{"formula": "trigonal LiNiOS", "sg": "P3m1", "xc": "BLYP", "volume of the conventional unit cell [Å³]": 49.44, "number of formula units Z": 1}
{"formula": "monoclinic PtHfIrO₆", "sg": "P2₁/c", "xc": "r2SCAN", "volume of the conventional unit cell [Å³]": 396.7, "number of atoms in the cell": 36}